Calculated properties

When SrPd$_{3}$AgAu in P$\bar{6}$m2 is calculated with DFT (r2SCAN), the energy above the convex hull is 5 meV per atom, the cohesive energy per atom is 3.85 eV per atom, the total DOS at the Fermi energy is 0.37 per eV per atom, the unrenormalized Sommerfeld coefficient γ$_{0}$ is 5.28 mJ/(mol K²), the theoretical density is 10.04 g/cc and the formation energy per atom including spin-orbit coupling is -0.448 eV per atom.
When TiMn$_{4}$Co$_{10}$Ga$_{5}$ in R$\bar{3}$m is calculated with DFT (r2SCAN), the energy above the convex hull is 0.0 meV per atom, the cohesive energy per atom is 4.23 eV per atom, the total DOS at the Fermi energy is 0.43 per eV per atom, the unrenormalized Sommerfeld coefficient γ$_{0}$ is 20.6 mJ/(mol K²) and the theoretical density is 8.58 g/cc.
We ran DFT (r2SCAN) on ZrPt5Cu2 in I4/mmm and found that its energy above the convex hull is 20 meV per atom, its cohesive energy per atom is 5.87 eV per atom, its total DOS at the Fermi energy is 0.40 per eV per atom, its unrenormalized Sommerfeld coefficient γ$_{0}$ is 7.52 mJ/(mol K²), its theoretical density is 16.66 g/cc and its formation energy per atom including spin-orbit coupling is -0.607 eV per atom.
We ran DFT (r2SCAN) on SrCa$_{2}$MgPd in P4/mmm and found that its energy above the convex hull is 86 meV per atom, its cohesive energy per atom is 2.64 eV per atom, its total DOS at the Fermi energy is 0.57 per eV per atom, its unrenormalized Sommerfeld coefficient γ$_{0}$ is 6.70 mJ/(mol K²) and its theoretical density is 2.94 g/cc.
We ran DFT (r2SCAN) on ZrIr$_{6}$Si$_{4}$ in P$\bar{6}$m2 and found that its energy above the convex hull is 17 meV per atom, its cohesive energy per atom is 6.93 eV per atom, its total DOS at the Fermi energy is 0.45 per eV per atom, its unrenormalized Sommerfeld coefficient γ$_{0}$ is 11.8 mJ/(mol K²), its theoretical density is 14.22 g/cc and its formation energy per atom including spin-orbit coupling is -0.803 eV per atom.
We ran DFT (r2SCAN) on Sc$_{3}$AuZn in Cmcm and found that its energy above the convex hull is 85 meV per atom, its cohesive energy per atom is 3.90 eV per atom, its total DOS at the Fermi energy is 0.56 per eV per atom, its unrenormalized Sommerfeld coefficient γ$_{0}$ is 6.55 mJ/(mol K²), its theoretical density is 6.55 g/cc and its formation energy per atom including spin-orbit coupling is -0.525 eV per atom.
When Y2Ga3Ge2 in C2/m is calculated with DFT (r2SCAN), the energy above the convex hull is 65 meV per atom, the cohesive energy per atom is 4.09 eV per atom, the total DOS at the Fermi energy is 0.28 per eV per atom, the unrenormalized Sommerfeld coefficient γ$_{0}$ is 4.55 mJ/(mol K²) and the theoretical density is 6.31 g/cc.
We ran DFT (r2SCAN) on Sc$_{4}$AgGa$_{3}$ in P4/mmm and found that its energy above the convex hull is 28 meV per atom, its cohesive energy per atom is 4.01 eV per atom, its total DOS at the Fermi energy is 0.58 per eV per atom, its unrenormalized Sommerfeld coefficient γ$_{0}$ is 11.04 mJ/(mol K²) and its theoretical density is 5.42 g/cc.
When RhPtGe$_{4}$ in C2/c is calculated with DFT (r2SCAN), the energy above the convex hull is 99 meV per atom, the cohesive energy per atom is 4.72 eV per atom, the total DOS at the Fermi energy is 0.33 per eV per atom, the unrenormalized Sommerfeld coefficient γ$_{0}$ is 4.62 mJ/(mol K²), the theoretical density is 9.16 g/cc and the formation energy per atom including spin-orbit coupling is -0.272 eV per atom.
We ran DFT (r2SCAN) on Hf$_{2}$CuAg$_{3}$ in P4mm and found that its energy above the convex hull is 105 meV per atom, its cohesive energy per atom is 4.20 eV per atom, its total DOS at the Fermi energy is 0.30 per eV per atom, its unrenormalized Sommerfeld coefficient γ$_{0}$ is 4.26 mJ/(mol K²), its theoretical density is 11.73 g/cc and its formation energy per atom including spin-orbit coupling is 0.002 eV per atom.
We ran DFT (r2SCAN) on V$_{2}$Pd$_{8}$Ge in Immm and found that its energy above the convex hull is 62 meV per atom, its cohesive energy per atom is 4.47 eV per atom, its total DOS at the Fermi energy is 0.67 per eV per atom, its unrenormalized Sommerfeld coefficient γ$_{0}$ is 17.4 mJ/(mol K²) and its theoretical density is 10.26 g/cc.
When Zr$_{3}$As$_{2}$P in Immm is calculated with DFT (r2SCAN), the energy above the convex hull is 84 meV per atom, the cohesive energy per atom is 5.73 eV per atom, the total DOS at the Fermi energy is 0.47 per eV per atom, the unrenormalized Sommerfeld coefficient γ$_{0}$ is 6.60 mJ/(mol K²) and the theoretical density is 6.36 g/cc.
We ran DFT (r2SCAN) on La12Co6Pd in Im-3 and found that its energy above the convex hull is 100 meV per atom, its cohesive energy per atom is 4.24 eV per atom, its total DOS at the Fermi energy is 0.90 per eV per atom, its unrenormalized Sommerfeld coefficient γ$_{0}$ is 40.3 mJ/(mol K²) and its theoretical density is 6.88 g/cc.
We ran DFT (r2SCAN) on Ca$_{3}$Pd$_{8}$Ga in R3m and found that its energy above the convex hull is 99 meV per atom, its cohesive energy per atom is 4.09 eV per atom, its total DOS at the Fermi energy is 0.40 per eV per atom, its unrenormalized Sommerfeld coefficient γ$_{0}$ is 11.4 mJ/(mol K²) and its theoretical density is 7.84 g/cc.
We ran DFT (r2SCAN) on ScPd$_{2}$AgGa$_{2}$ in P$\bar{3}$m1 and found that its energy above the convex hull is 64 meV per atom, its cohesive energy per atom is 4.07 eV per atom, its total DOS at the Fermi energy is 0.42 per eV per atom, its unrenormalized Sommerfeld coefficient γ$_{0}$ is 5.94 mJ/(mol K²) and its theoretical density is 8.55 g/cc.
When Ca3Pd2Ga4 in C2/m is calculated with DFT (r2SCAN), the energy above the convex hull is 36 meV per atom, the cohesive energy per atom is 3.55 eV per atom, the total DOS at the Fermi energy is 0.46 per eV per atom, the unrenormalized Sommerfeld coefficient γ$_{0}$ is 9.81 mJ/(mol K²) and the theoretical density is 5.24 g/cc.
We ran DFT (r2SCAN) on Ti$_{2}$IrCu in Cmcm and found that its energy above the convex hull is 10 meV per atom, its cohesive energy per atom is 5.67 eV per atom, its total DOS at the Fermi energy is 0.56 per eV per atom, its unrenormalized Sommerfeld coefficient γ$_{0}$ is 5.28 mJ/(mol K²), its theoretical density is 10.01 g/cc and its formation energy per atom including spin-orbit coupling is -0.578 eV per atom.
We ran DFT (r2SCAN) on LaCu2Zn4 in I4/mmm and found that its energy above the convex hull is 95 meV per atom, its cohesive energy per atom is 2.73 eV per atom, its total DOS at the Fermi energy is 0.31 per eV per atom, its unrenormalized Sommerfeld coefficient γ$_{0}$ is 5.18 mJ/(mol K²) and its theoretical density is 7.76 g/cc.
When ErHg$_{2}$ in P6/mmm is calculated with DFT (r2SCAN), the energy above the convex hull is 20 meV per atom, the total DOS at the Fermi energy is 0.49 per eV per atom, the unrenormalized Sommerfeld coefficient γ$_{0}$ is 3.48 mJ/(mol K²), the theoretical density is 13.58 g/cc, the total mag. moment w/o 4f contribution is 0.20 μB per formula unit and the formation energy per atom including spin-orbit coupling is -0.490 eV per atom.
When Sc$_{6}$O in Pnma is calculated with DFT (r2SCAN), the energy above the convex hull is 32 meV per atom, the cohesive energy per atom is 4.74 eV per atom, the total DOS at the Fermi energy is 0.80 per eV per atom, the unrenormalized Sommerfeld coefficient γ$_{0}$ is 13.30 mJ/(mol K²) and the theoretical density is 3.24 g/cc.
We ran DFT (r2SCAN) on HfAu2Zn in Fm-3m and found that its energy above the convex hull is 10 meV per atom, its cohesive energy per atom is 4.13 eV per atom, its total DOS at the Fermi energy is 0.38 per eV per atom, its unrenormalized Sommerfeld coefficient γ$_{0}$ is 3.56 mJ/(mol K²), its theoretical density is 15.16 g/cc and its formation energy per atom including spin-orbit coupling is -0.481 eV per atom.
When BaMg$_{7}$Zn$_{5}$ in Imm2 is calculated with DFT (r2SCAN), the energy above the convex hull is 34 meV per atom, the cohesive energy per atom is 1.76 eV per atom, the total DOS at the Fermi energy is 0.34 per eV per atom, the unrenormalized Sommerfeld coefficient γ$_{0}$ is 10.3 mJ/(mol K²) and the theoretical density is 3.95 g/cc.
We ran DFT (r2SCAN) on CaRuGe$_{3}$ in P6$_{3}$/mmc and found that its energy above the convex hull is 62 meV per atom, its cohesive energy per atom is 4.42 eV per atom, its total DOS at the Fermi energy is 0.19 per eV per atom, its unrenormalized Sommerfeld coefficient γ$_{0}$ is 2.20 mJ/(mol K²) and its theoretical density is 6.43 g/cc.
We ran DFT (r2SCAN) on SrCa2AuN in P4/mmm, No. 123 and found that its energy above the convex hull is 95 meV per atom, its cohesive energy per atom is 3.61 eV per atom, its total DOS at the Fermi energy is 0.48 per eV per atom, its unrenormalized Sommerfeld coefficient γ$_{0}$ is 5.70 mJ/(mol K²), its theoretical density is 5.25 g/cc and its formation energy per atom including spin-orbit coupling is -0.783 eV per atom.
We ran DFT (r2SCAN) on SrPd$_{8}$Zn$_{4}$ in I4/mmm and found that its energy above the convex hull is 46 meV per atom, its cohesive energy per atom is 3.63 eV per atom, its total DOS at the Fermi energy is 0.32 per eV per atom, its unrenormalized Sommerfeld coefficient γ$_{0}$ is 9.9 mJ/(mol K²) and its theoretical density is 9.70 g/cc.
We ran DFT (r2SCAN) on ScAuSi in P2$_{1}$/m and found that its energy above the convex hull is 12 meV per atom, its cohesive energy per atom is 4.83 eV per atom, its total DOS at the Fermi energy is 0.14 per eV per atom, its unrenormalized Sommerfeld coefficient γ$_{0}$ is 1.02 mJ/(mol K²), its theoretical density is 8.62 g/cc and its formation energy per atom including spin-orbit coupling is -0.817 eV per atom.
When BaAu6Si2 in P4/mmm is calculated with DFT (r2SCAN), the energy above the convex hull is 99 meV per atom, the cohesive energy per atom is 3.84 eV per atom, the total DOS at the Fermi energy is 0.25 per eV per atom, the unrenormalized Sommerfeld coefficient γ$_{0}$ is 5.31 mJ/(mol K²), the theoretical density is 10.92 g/cc and the formation energy per atom including spin-orbit coupling is -0.293 eV per atom.
When Cu$_{2}$VTe$_{3}$ in C2/m is calculated with DFT (r2SCAN), the energy above the convex hull is 35 meV per atom, the cohesive energy per atom is 3.52 eV per atom, the total DOS at the Fermi energy is 0.29 per eV per atom, the unrenormalized Sommerfeld coefficient γ$_{0}$ is 4.14 mJ/(mol K²), the theoretical density is 6.70 g/cc and the formation energy per atom including spin-orbit coupling is -0.301 eV per atom.
We ran r2SCAN+rVV10 on ZrSBr in Pmmn and found that its energy above the convex hull is 0.0 meV per atom, its cohesive energy per atom is 5.28 eV per atom, its total DOS at the Fermi energy is 0.36 per eV per atom, its unrenormalized Sommerfeld coefficient γ$_{0}$ is 2.58 mJ/(mol K²) and its theoretical density is 4.64 g/cc.
We ran DFT (r2SCAN) on MgTaCo2 in P4/mmm and found that its energy above the convex hull is 7 meV per atom, its cohesive energy per atom is 4.88 eV per atom, its total DOS at the Fermi energy is 0.42 per eV per atom, its unrenormalized Sommerfeld coefficient γ$_{0}$ is 3.96 mJ/(mol K²), its theoretical density is 9.21 g/cc and its formation energy per atom including spin-orbit coupling is -0.102 eV per atom.
We ran DFT (r2SCAN) on YPd2CuAl4 in R-3m and found that its energy above the convex hull is 115 meV per atom, its cohesive energy per atom is 4.47 eV per atom, its total DOS at the Fermi energy is 0.33 per eV per atom, its unrenormalized Sommerfeld coefficient γ$_{0}$ is 6.24 mJ/(mol K²) and its theoretical density is 5.87 g/cc.
We ran DFT (r2SCAN) on Hf$_{2}$Mn$_{5}$B$_{4}$ in Fmmm and found that its energy above the convex hull is 227 meV per atom, its cohesive energy per atom is 5.23 eV per atom, its total DOS at the Fermi energy is 0.46 per eV per atom, its unrenormalized Sommerfeld coefficient γ$_{0}$ is 11.8 mJ/(mol K²), its theoretical density is 9.04 g/cc and its formation energy per atom including spin-orbit coupling is -0.357 eV per atom.